First-principles data

Ca1 Sn2 Te3 in Immm, No. 71 by r2SCAN meta-GGA => cell volume per atom 32.7 Å³ per atom